First-principles data

Q: What does r²SCAN give for La4Cu4O4SeS3 [P4mm]?
A: The frequency of the strongest IR mode is 311 1/cm, the infrared intensity IIR of the strongest IR-active phonon is 5090 km/mol, the total integrated IR intensity is 10972 km/mol and the maximum polar-mode LO frequency ωLO is 555 1/cm.

Task: estimate the r2SCAN+rVV10 and HSE06 result for K₂CoSe₂ [Ibam].
Answer: frequency of the strongest IR mode 212 1/cm, infrared intensity IIR of the strongest IR-active phonon 226 km/mol, total integrated IR intensity 579 km/mol and maximum polar-mode LO frequency ωLO 252 1/cm

Q: What does r²SCAN give for SrSeO4 [P21/c]?
A: The frequency of the strongest IR mode is 872 1/cm, the infrared intensity IIR of the strongest IR-active phonon is 376 km/mol, the total integrated IR intensity is 2448 km/mol and the maximum polar-mode LO frequency ωLO is 950 1/cm.

Q: What does r²SCAN give for α-quartz BeF₂?
A: The frequency of the strongest IR mode is 764 1/cm, the infrared intensity IIR of the strongest IR-active phonon is 792 km/mol, the total integrated IR intensity is 1435 km/mol and the maximum polar-mode LO frequency ωLO is 995 1/cm.

Q: What does PBEsol+U give for Ba₂BiIrO₆ [P1̄]?
A: The frequency of the strongest IR mode is 419 1/cm, the infrared intensity IIR of the strongest IR-active phonon is 4568 km/mol, the total integrated IR intensity is 18964 km/mol and the maximum polar-mode LO frequency ωLO is 587 1/cm.

Task: estimate the r²SCAN result for TeO2 [Fdd2].
Answer: frequency of the strongest IR mode 270 1/cm, infrared intensity IIR of the strongest IR-active phonon 1300 km/mol, total integrated IR intensity 3139 km/mol and maximum polar-mode LO frequency ωLO 749 1/cm

Task: estimate the r²SCAN result for BaYCuSeS₂ [Cmcm].
Answer: frequency of the strongest IR mode 197 1/cm, infrared intensity IIR of the strongest IR-active phonon 604 km/mol, total integrated IR intensity 1959 km/mol and maximum polar-mode LO frequency ωLO 291 1/cm

Task: estimate the r²SCAN result for Mg4SiS6 [Cc].
Answer: frequency of the strongest IR mode 336 1/cm, infrared intensity IIR of the strongest IR-active phonon 402 km/mol, total integrated IR intensity 4676 km/mol and maximum polar-mode LO frequency ωLO 591 1/cm

Task: estimate the r2SCAN+U and HSE06 result for Mg₄MnO₅ [C2/m].
Answer: frequency of the strongest IR mode 381 1/cm, infrared intensity IIR of the strongest IR-active phonon 1364 km/mol, total integrated IR intensity 6194 km/mol and maximum polar-mode LO frequency ωLO 691 1/cm

Q: What does r²SCAN give for NbCoGe [F-43m]?
A: The frequency of the strongest IR mode is 280 1/cm, the infrared intensity IIR of the strongest IR-active phonon is 2406 km/mol, the total integrated IR intensity is 2409 km/mol and the maximum polar-mode LO frequency ωLO is 349 1/cm.

Q: What does r²SCAN give for CuAl₃Se₅ [P1]?
A: The frequency of the strongest IR mode is 340 1/cm, the infrared intensity IIR of the strongest IR-active phonon is 465 km/mol, the total integrated IR intensity is 2744 km/mol and the maximum polar-mode LO frequency ωLO is 424 1/cm.

Task: estimate the r2SCAN+U and HSE06 result for Cr4OF11 [P1].
Answer: frequency of the strongest IR mode 523 1/cm, infrared intensity IIR of the strongest IR-active phonon 1654 km/mol, total integrated IR intensity 7081 km/mol and maximum polar-mode LO frequency ωLO 706 1/cm

Task: estimate the r²SCAN result for ZnGeAsP [Cc].
Answer: frequency of the strongest IR mode 341 1/cm, infrared intensity IIR of the strongest IR-active phonon 142 km/mol, total integrated IR intensity 785 km/mol and maximum polar-mode LO frequency ωLO 385 1/cm

Task: estimate the r²SCAN result for LiDyO₂ [Pnma].
Answer: frequency of the strongest IR mode 251 1/cm, infrared intensity IIR of the strongest IR-active phonon 850 km/mol, total integrated IR intensity 2816 km/mol and maximum polar-mode LO frequency ωLO 708 1/cm

Task: estimate the r²SCAN result for Cu₂ScGaO₄ [P3̄m1].
Answer: frequency of the strongest IR mode 384 1/cm, infrared intensity IIR of the strongest IR-active phonon 2699 km/mol, total integrated IR intensity 5115 km/mol and maximum polar-mode LO frequency ωLO 762 1/cm